Sr4SiP4 in P42/nmc, no. 137 by HSE06 → theoretical least direct gap 1.23 eV, theoretical band gap with spin-orbit coupling 1.23 eV
Rb2CaIrO6 in Fm-3m, no. 225 by HSE06 → theoretical least direct gap 1.08 eV